Simulation summary

Within rev-vdW-DF2, Si2S3 (R-3) is found to have a unit cell volume (hexagonal axes) of 603.1 Å³ and a number of atoms in the cell of 30.

the calcium bismuth fluoride CaBiF7 (P21, no. 4) was studied in DFT (r2SCAN), where its unit cell volume equals 287.8 Å³ and its number of atoms in the cell equals 18.

Within SCAN+rVV10, cubic perovskite BaNbO3 (Pm-3m) is found to have a unit cell volume of 68.29 Å³ and a number of formula units Z of 1.

Within PBE+D3(BJ), ClSbTa (P3m1, no. 156) is found to have a unit cell volume of 64.08 Å³, a number of formula units Z of 1 and a volume per atom of 21.36 Å³.

Within r²SCAN+U, the manganese oxide Mn15O16 (Immm, no. 71) is found to have a unit cell volume of 690.7 Å³ and a number of atoms in the cell of 62.

Sn3Si2GeO12 (P2) was studied in DFT (r2SCAN), where its unit cell volume equals 252.8 Å³, its number of atoms in the cell equals 18 and its volume per atom equals 14.05 Å³.

Ga2InNSb2 (Cm, no. 8) was studied in DFT (PBEsol), where its unit cell volume (Z = 2) equals 276.2 Å³ and its volume per atom equals 23.02 Å³.

the scandium rhodium silicide ScRhSi (Pnma, no. 62) was studied in DFT (r2SCAN), where its unit cell volume equals 190.9 Å³ and its number of atoms in the cell equals 12.

the strontium neptunium vanadium oxide SrNpVO6 (P312, no. 149) was studied in r²SCAN+U, where its unit cell volume (9 atoms) equals 131.2 Å³.

Within DFT (PBEsol), tau-AlMn is found to have a unit cell volume of 25.49 Å³, a number of formula units Z of 1 and a volume per atom of 12.75 Å³.

Within vdW-DF3-opt2, the beryllium silver tin sulfide BeAg2SnS4 (I-42m, no. 121) is found to have a unit cell volume (Z = 2) of 334.9 Å³ and a volume per atom of 20.93 Å³.

Within DFT (r2SCAN), AsBiMg2O6 (Cmcm, no. 63) is found to have a unit cell volume of 523.2 Å³ and a number of formula units Z of 4.

Within HISS+SOC, the Ni-Cu-In-Bi compound Ni3CuInBi (P-6m2, no. 187) is found to have a unit cell volume of 87.12 Å³ and a number of atoms in the cell of 6.

Within r²SCAN+rVV10, the hafnium tin oxide HfSn3O5 (Pcca, no. 54) is found to have a unit cell volume (36 atoms) of 542.5 Å³ and a volume per atom of 15.07 Å³.

Within DFT-LDA, Co3Ni3Sn4Te3S (Cm) is found to have a unit cell volume (28 atoms) of 509.4 Å³.

Within MS1, the barium tin fluoride Ba2SnF8 (C2/m, no. 12) is found to have a unit cell volume of 411.3 Å³ and a number of formula units Z of 2.